Compound, Space group, Functional, Remark, Result
LaNi₂Pt₃ intermetallic, P6/mmm, r2SCAN, the magnetic order is undecided, total magnetic moment 0.00 μB/formula unit
cesium potassium molybdenum bromide (Cs₂KMoBr₆), Fm3̄m, LDA, other calculations of this phase find no net moment, net magnetic moment 3.0 μB per formula unit
calcium ruthenium selenide (CaRu₂Se₅), Pca2₁, r2SCAN, -, magnetic moment 0.00 μB per formula unit
CdMnSe2, R3m, rSCAN, not the ground state, total magnetic moment 5.0 μB per formula unit